We ran r2SCAN+rVV10 on MgMoO4 in C2/c and found that its electron mass (at 10° from a) is 1.9 m_e, its electron mass (along b) is 3.1 m_e and its electron mass (at 10° from the normal to the ab plane) is 3.8 m_e.

When rhombohedral NdGa$_{3}$B$_{4}$O$_{12}$ in R32 is calculated with r²SCAN, the hole mass (in the ab plane) is 4.0 m_e and the hole mass (along c) is 15 m_e.

When Fr2K(CO3)2 in C2/m is calculated with r²SCAN, the states at the Fermi level is 0.84 per eV per atom.

When Sr and V on each other's sites in SrV3O7 in Pmmn (charge: 0) is calculated with r2SCAN+U (remark: ends as another defect, in which an exchanged atom lies far from the site that it was given), the energy to exchange two nearby atoms is 2.56 eV.

When Hg2ZnTe3 in Cc is calculated with r2SCAN+rVV10 shifted to the HSE06 gap, the calculated onset above band gap is 0.05 eV, the onset of direct absorption at 10 per μm is 2.03 eV, the direct absorption at 589 nm is 11 per μm and the efficiency of an ideal solar cell 0.5 μm thick by direct absorption is 20.7 %.

We ran r²SCAN on V3AlC in Pnma and found that its states at the Fermi level per eV per atom of its element (V 3d) is 1.11, its states at the Fermi level per eV per atom of its element (Al 3p) is 0.12 and its states at the Fermi level per eV per atom of its element (C 2p) is 0.067.

When tetragonal Sn$_{4}$Mg$_{3}$ScBa$_{2}$ in P-4m2 is calculated with r²SCAN, the nearest neighbours (Mg–Sn) is 2.87 Å, the nearest neighbours (Sc–Sn) is 2.96 Å and the nearest neighbours (Ba–Sn) is 3.75 Å.

We ran r²SCAN on rhombohedral Pt$_{3}$La$_{3}$Ca in R-3 and found that its field gradient Vzz (Ca) is 2.42 ×10²¹ V/m², its field gradient's asymmetry (Ca) is 0.00, its quadrupole coupling size (Ca) is 2.38 MHz, its highest NQR line (Ca) is 0.511 MHz and its field gradient Vzz (La) is 3.11 ×10²¹ V/m².